| compound | symmetry | method | magnetic moment per formula unit [μB] |
|---|---|---|---|
| MgSe3Zn2 | Cmc2_1 | HSE06 | 0.00 |
| MoTcAlB2 | Cmcm | r²SCAN | 0.00 |